Task: estimate the DFT (r2SCAN) result for RbO2Cl (space group Cmcm).
Answer: static ε_r 5.5

Task: estimate the DFT (r2SCAN) result for NaS (space group No. 2).
Answer: static ε_r 6.2